{"formula": "AsPd₂Te", "sg": "#187", "xc": "PBEsol+DMFT", "electronic heat capacity coefficient γ [mJ/(mol K²)]": 4.564}
{"formula": "MnSiN2", "sg": "Pna21", "xc": "DFT (r2SCAN)", "isochoric heat capacity (50 K) [J/(mol K)]": 6.4, "isochoric heat capacity (100 K) [J/(mol K)]": 21.2, "isochoric heat capacity (200 K) [J/(mol K)]": 46.4, "isochoric heat capacity (298 K) [J/(mol K)]": 64.0, "isochoric heat capacity (600 K) [J/(mol K)]": 87.2, "isochoric heat capacity (1000 K) [J/(mol K)]": 94.8}
{"formula": "L12 TiIr3", "sg": "Pm-3m", "xc": "PBEsol+DMFT", "electronic heat capacity coefficient γ [mJ/(mol K²)]": 7.056}
{"formula": "Mn₂TaV", "sg": "#65", "xc": "PBEsol+DMFT", "electronic heat capacity coefficient γ [mJ/(mol K²)]": 3.540}
{"formula": "SrCa3Al3Si5", "sg": "P3m1", "xc": "r2SCAN, harmonic", "ratio of the lowest phonon gap's upper edge to its lower (1 if there is no gap) by r2SCAN": 1, "zero-point energy by r2SCAN [meV per atom]": 39.9, "vibrational entropy at 298 K by r2SCAN [J/(mol K)]": 347}
{"formula": "chalcopyrite AgGaS₂", "case": "temperature: 300", "xc": "self-consistent phonons (a learned potential corrected by r2SCAN, on DFT's structure as the potential relaxed it when warm)", "vibrational free energy at 300 K by SCPH in a potential corrected to r2SCAN [meV per atom]": -21.4, "vibrational entropy at 300 K by SCPH in a potential corrected to r2SCAN [J/(mol K)]": 136.0, "temperature from which it is stable by SCPH in a potential corrected to r2SCAN [K]": 0.0, "anharmonicity σ, without zero-point motion, at 300 K by SCPH in a potential corrected to r2SCAN": 0.26, "measured": "standard entropy = 145.1 J/(mol K) (298 K, EMF)"}
{"formula": "Ba₂Lu₂O₅", "sg": "#46", "xc": "DFT (r2SCAN)", "isochoric heat capacity (50 K) [J/(mol K)]": 55.8, "isochoric heat capacity (100 K) [J/(mol K)]": 111.6, "isochoric heat capacity (200 K) [J/(mol K)]": 169.2, "isochoric heat capacity (298 K) [J/(mol K)]": 193.5, "isochoric heat capacity (600 K) [J/(mol K)]": 215.1, "isochoric heat capacity (1000 K) [J/(mol K)]": 221.4}
{"formula": "AgGaSTe", "sg": "#9", "xc": "r2SCAN+rVV10", "vibrational entropy (50 K) [J/(mol K)]": 30.4, "vibrational entropy (100 K) [J/(mol K)]": 67.2, "vibrational entropy (200 K) [J/(mol K)]": 121.6, "vibrational entropy (298 K) [J/(mol K)]": 158.0, "vibrational entropy (600 K) [J/(mol K)]": 225.2, "vibrational entropy (1000 K) [J/(mol K)]": 276.0}
{"formula": "Y6Rh2Al", "sg": "Immm", "xc": "DFT (r2SCAN)", "energy above hull [meV/atom]": 5, "cohesive energy [eV/atom]": 4.93, "states at Fermi level [per eV per atom]": 0.73, "unenhanced Sommerfeld coefficient [mJ/(mol K²)]": 15.57, "density [g/cm³]": 5.50}
{"formula": "Co₂Ga₃Ni (110)", "sg": "#123", "case": "film thickness 5.9 Å", "xc": "PBEsol+DMFT", "electronic heat capacity coefficient γ [mJ/(mol K²)]": 24.312}
{"formula": "Ce5Am2O13", "sg": "R3m", "xc": "DFT (r2SCAN)", "cohesive energy [eV/atom]": 6.65, "states at Fermi level [per eV per atom]": 0.29, "unenhanced Sommerfeld coefficient [mJ/(mol K²)]": 13.6, "density [g/cm³]": 8.18, "formation energy with spin-orbit coupling [eV/atom]": -3.604}
{"formula": "BeCl₄Li₂", "sg": "#62", "xc": "DFT (r2SCAN)", "vibrational entropy (50 K) [J/(mol K)]": 16.1, "vibrational entropy (100 K) [J/(mol K)]": 59.5, "vibrational entropy (200 K) [J/(mol K)]": 138.6, "vibrational entropy (298 K) [J/(mol K)]": 196.7, "vibrational entropy (600 K) [J/(mol K)]": 310.1, "vibrational entropy (1000 K) [J/(mol K)]": 396.9}
{"formula": "Li₆Mg₃Zn", "sg": "#11", "xc": "DFT (r2SCAN)", "energy above hull [meV/atom]": 21, "cohesive energy [eV/atom]": 1.66, "states at Fermi level [per eV per atom]": 0.39, "unenhanced Sommerfeld coefficient [mJ/(mol K²)]": 9.2, "density [g/cm³]": 1.59}
{"formula": "Ag₅V₂", "sg": "#139", "xc": "PBEsol+DMFT", "electronic heat capacity coefficient γ [mJ/(mol K²)]": 19.698}
{"formula": "ZrNb2Mo2", "sg": "Cmcm", "xc": "DFT (r2SCAN)", "energy above hull [meV/atom]": 86, "cohesive energy [eV/atom]": 5.98, "states at Fermi level [per eV per atom]": 1.07, "unenhanced Sommerfeld coefficient [mJ/(mol K²)]": 12.60, "density [g/cm³]": 8.77}
{"formula": "glassy (TiO₂)₀.₈₈₁(PbO)₀.₀₈₃(Nb₂O₅)₀.₀₃₆", "xc": "r2SCAN+rVV10", "remark": "a learned potential made the glass", "vibrational entropy at 300 K [k_B per atom]": 2.21, "zero-point energy [meV/atom]": 72.1}
{"formula": "CLaNi₂P", "sg": "#63", "xc": "PBEsol+DMFT", "electronic heat capacity coefficient γ [mJ/(mol K²)]": 12.160}
{"formula": "tetragonal KN₃", "xc": "DFT (r2SCAN)", "isochoric heat capacity (50 K) [J/(mol K)]": 24.0, "isochoric heat capacity (100 K) [J/(mol K)]": 48.8, "isochoric heat capacity (200 K) [J/(mol K)]": 64.4, "isochoric heat capacity (298 K) [J/(mol K)]": 72.0, "isochoric heat capacity (600 K) [J/(mol K)]": 84.4, "isochoric heat capacity (1000 K) [J/(mol K)]": 91.6}
{"formula": "PbS₂Se₂Si", "sg": "#5", "xc": "DFT (r2SCAN)", "lowest optical phonon at the zone centre (negative if imaginary) [cm⁻¹]": 46.46, "mean linear thermal expansion coefficient at 300 K [10⁻⁶/K]": 13.82, "mean Grüneisen parameter at 300 K": 0.472, "heat capacity at constant pressure at 300 K [J/(mol K)]": 135.66, "entropy at 298.15 K [J/(mol K)]": 216.36}
{"formula": "Cu₂PdSc₃", "sg": "#164", "xc": "DFT (r2SCAN)", "energy above hull [meV/atom]": 3, "cohesive energy [eV/atom]": 4.48, "states at Fermi level [per eV per atom]": 0.64, "unenhanced Sommerfeld coefficient [mJ/(mol K²)]": 9.06, "density [g/cm³]": 5.90}
{"formula": "Ge₂NiPt", "sg": "#11", "xc": "r2SCAN, harmonic", "ratio of the lowest phonon gap's upper edge to its lower (1 if there is no gap) by r2SCAN": 1.06, "zero-point energy by r2SCAN [meV per atom]": 29.5, "vibrational entropy at 298 K by r2SCAN [J/(mol K)]": 137.6}
{"formula": "Mg₅Pt₂Y", "sg": "#71", "xc": "DFT (r2SCAN)", "energy above hull [meV/atom]": 49, "cohesive energy [eV/atom]": 3.65, "states at Fermi level [per eV per atom]": 0.45, "unenhanced Sommerfeld coefficient [mJ/(mol K²)]": 8.48, "density [g/cm³]": 5.99, "formation energy with spin-orbit coupling [eV/atom]": -0.628}
{"formula": "Zr2TiAuC", "sg": "P4/mmm", "xc": "DFT (r2SCAN)", "energy above hull [meV/atom]": 76, "cohesive energy [eV/atom]": 6.09, "states at Fermi level [per eV per atom]": 0.41, "unenhanced Sommerfeld coefficient [mJ/(mol K²)]": 4.85, "density [g/cm³]": 8.57, "formation energy with spin-orbit coupling [eV/atom]": -0.688}
{"formula": "BCl₂O₃RbZn₂", "sg": "#155", "xc": "DFT (r2SCAN)", "isochoric heat capacity (50 K) [J/(mol K)]": 62.1, "isochoric heat capacity (100 K) [J/(mol K)]": 108.9, "isochoric heat capacity (200 K) [J/(mol K)]": 152.1, "isochoric heat capacity (298 K) [J/(mol K)]": 173.7, "isochoric heat capacity (600 K) [J/(mol K)]": 203.4, "isochoric heat capacity (1000 K) [J/(mol K)]": 216.0}
{"formula": "Cd₂Th", "sg": "#191", "xc": "DFT (r2SCAN)", "energy above hull [meV/atom]": 0.0, "cohesive energy [eV/atom]": 2.91, "states at Fermi level [per eV per atom]": 0.74, "unenhanced Sommerfeld coefficient [mJ/(mol K²)]": 5.19, "density [g/cm³]": 9.95, "formation energy with spin-orbit coupling [eV/atom]": -0.212}
{"formula": "Mg₈Ni₂Rh", "sg": "#12", "xc": "DFT (r2SCAN)", "energy above hull [meV/atom]": 73, "cohesive energy [eV/atom]": 2.71, "states at Fermi level [per eV per atom]": 0.39, "unenhanced Sommerfeld coefficient [mJ/(mol K²)]": 10.1, "density [g/cm³]": 3.66}
{"formula": "SrNi2Fe(PO4)3", "sg": "Imma", "xc": "r2SCAN+U", "vibrational entropy (50 K) [J/(mol K)]": 15, "vibrational entropy (100 K) [J/(mol K)]": 66, "vibrational entropy (200 K) [J/(mol K)]": 194, "vibrational entropy (298 K) [J/(mol K)]": 306, "vibrational entropy (600 K) [J/(mol K)]": 564, "vibrational entropy (1000 K) [J/(mol K)]": 787}
{"formula": "Ag₃Sr₂Zn₅", "sg": "#115", "xc": "DFT (r2SCAN)", "energy above hull [meV/atom]": 55, "cohesive energy [eV/atom]": 2.15, "states at Fermi level [per eV per atom]": 0.43, "unenhanced Sommerfeld coefficient [mJ/(mol K²)]": 10.0, "density [g/cm³]": 6.45}
{"formula": "GaMo", "sg": "#62", "xc": "PBEsol+DMFT", "electronic heat capacity coefficient γ [mJ/(mol K²)]": 6.006}
{"formula": "Hf2WB6", "sg": "R-3m", "xc": "a learned potential, harmonic, at constant volume, without any electrons' part, on a structure that the potential relaxed and DFT didn't", "harmonic heat capacity at 298 K by a learned potential [J/(mol K)]": 145.8}
{"formula": "Ga₄HfMg₃Ni₈", "sg": "#221", "xc": "r2SCAN, harmonic", "ratio of the lowest phonon gap's upper edge to its lower (1 if there is no gap) by r2SCAN": 1.39, "zero-point energy by r2SCAN [meV per atom]": 33.2, "vibrational entropy at 298 K by r2SCAN [J/(mol K)]": 515}
{"formula": "Y2MgCo2", "sg": "Immm", "xc": "DFT (r2SCAN)", "energy above hull [meV/atom]": 66, "cohesive energy [eV/atom]": 3.94, "states at Fermi level [per eV per atom]": 0.55, "unenhanced Sommerfeld coefficient [mJ/(mol K²)]": 6.50, "density [g/cm³]": 5.26}